Simulation summary

Calculations on ClO₃RbU [P2₁/m, monoclinic] (+3% uniaxial strain along [100]) with GGA-PBEsol yield a static dielectric constant of 10.9.
With r²SCAN+U and HSE06, we obtain for Ni₂O₆PdTi [R3, rhombohedral] a static dielectric constant of 23.4.
With r²SCAN, we obtain for CaSnF6 [R-3] a static dielectric constant of 4.7.
Calculations on AlPSi [P3m1, trigonal] with r²SCAN yield a static dielectric constant of 10.4.